Compound & Space group & Case & Theory & Cleavage energy E$_{cl}$ [J m⁻²] \\
\hline
BiSbSnTe$_{4}$ & R-3m, rhombohedral & two-dimensional crystal, 2 layers thick & r2SCAN+rVV10 & 0.30 \\
CuO$_{2}$Sn & P4mm, tetragonal & two-dimensional crystal, 2 layers thick & PBE+D3(BJ) & 0.39 \\